{"compound": "tetragonal Os3Zr5C", "space_group": "P4/mmm", "method": "the RPA on formation and cohesion (on r2SCAN's orbitals)", "remark": "from hcp Zr", "RPA formation energy [eV/atom]": -0.58}
{"compound": "Al4Si", "space_group": "I4/m", "method": "the RPA on formation and cohesion (on r2SCAN's orbitals)", "RPA formation energy [eV/atom]": 0.12, "E_coh (RPA) [eV/atom]": 3.35}
{"compound": "PbS2", "space_group": "P-3m1", "method": "the RPA on formation and cohesion (on r2SCAN's orbitals)", "RPA formation energy [eV/atom]": -0.04, "E_coh (RPA) [eV/atom]": 2.87}
{"compound": "triclinic Ni2CuO4", "space_group": "P-1", "method": "the RPA on formation and cohesion (on r2SCAN's orbitals)", "RPA formation energy [eV/atom]": -0.80, "E_coh (RPA) [eV/atom]": 3.89}